DFT results

Calculations on ZrTiSb₂ [P2₁] with r2SCAN yield a cell volume (8 atoms) of 170.6 Å³.
With SevenNet-l3i5 (machine-learned potential), we obtain for TiWCoAl5 [P4/mmm] a cell volume of 117.1 Å³ and a number of formula units Z of 1.
With r2SCAN, we obtain for Sr₄Ca₂Mn₂TiGe₃O₁₈ [P3̄] a cell volume of 327.9 Å³, a number of atoms in the cell of 30 and a volume per atom of 10.93 Å³.
Calculations on YAgO₃ [P6₃cm] with PBE yield a cell volume of 421.3 Å³ and a number of atoms in the cell of 30.
Calculations on W₃As₄ [I4/mmm] with PET-OMAD-S (machine-learned potential) yield a cell volume (Z = 2) of 220.0 Å³ and a volume per atom of 15.71 Å³.
Calculations on Cu₂ZnSiSeS₃ [Pc] with r2SCAN yield a cell volume (16 atoms) of 298.7 Å³.
With PET-OMat-S (machine-learned potential), we obtain for molybdenum hemicarbide [Pbcn] a cell volume of 149.9 Å³ and a number of atoms in the cell of 12.
Calculations on cubic niobium mononitride with PBEsol yield a cell volume of 83.94 Å³ and a number of formula units Z of 4.
With r2SCAN+U, we obtain for delafossite silver cobaltite [R3̄m] a cell volume (hexagonal axes) of 130.9 Å³ and a number of formula units Z of 3.
Calculations on Nb3C2P [P63/mmc] with HSE06 yield a cell volume (12 atoms) of 149.9 Å³ and a volume per atom of 12.49 Å³.
Calculations on Hf5B2 [C2/m] with r2SCAN yield a cell volume of 477.1 Å³, a number of atoms in the cell of 28 and a volume per atom of 17.04 Å³.
With r2SCAN, we obtain for InGaSb₂P₄ [Amm2] a cell volume of 347.6 Å³, a number of formula units Z of 2 and a volume per atom of 21.73 Å³.
Calculations on YIr₃B₂ [P6/mmm] with AM05+U yield a cell volume of 78.91 Å³ and a number of atoms in the cell of 6.
Calculations on cesium tin triiodide [Pnma] with AM05 (remark: it relaxed far from the starting structure) yield a cell volume (20 atoms) of 939.4 Å³ and a volume per atom of 46.97 Å³.
Calculations on Sc₃Fe₂Ge₇ [Cmmm] with r2SCAN yield a cell volume of 408.2 Å³ and a number of formula units Z of 2.
Calculations on TiNbC2 [R3m] with HSE06 yield a cell volume (hexagonal axes) of 129.2 Å³ and a number of formula units Z of 3.
Calculations on ZrAuCuIn [F4̄3m] with WC yield a cell volume (Z = 4) of 282.3 Å³.
With PET-OMat-S (machine-learned potential), we obtain for V₅IrSi₂ [P4̄m2] a cell volume (Z = 1) of 104.4 Å³.
With r2SCAN+U, we obtain for V2SiO4 [Fd-3m] a cell volume (56 atoms) of 559.4 Å³.
Calculations on Mg₁₁PtW₁₂O₄₈ [C2] with r2SCANh yield a cell volume (Z = 2) of 1574 Å³.
With PET-OMAD-S (machine-learned potential), we obtain for Hf₂Zn₃ [Cmcm] a cell volume of 335.0 Å³ and a number of formula units Z of 4.
With PBEsol, we obtain for Sc₂NiGaO₆ [R3] a cell volume (hexagonal axes, 30 atoms) of 309.6 Å³.
With TM, we obtain for CrFePt₂ [I4̄m2] a cell volume of 109.3 Å³ and a number of formula units Z of 2.
With r2SCAN, we obtain for Fe₄Pd₁₅Ag [P4/mmm] a cell volume of 292.0 Å³ and a number of atoms in the cell of 20.